DFT results

Task: estimate the DFT-r2SCAN result for Ag2ZnF4 (No. 55).
Answer: m_e*[100] 0.42 m0, electron effective mass along [010] 0.51 m0 and conduction-band effective mass along c 0.53 m0

Q: What does DFT-r2SCAN give for Ag2B4O7 (No. 2)?
A: The conduction-band effective mass at 4° from the normal to the (001) plane is 0.62 m0, the conduction-band effective mass at 7° from the a axis is 0.64 m0 and the conduction-band effective mass at 6° to the b direction is 0.71 m0.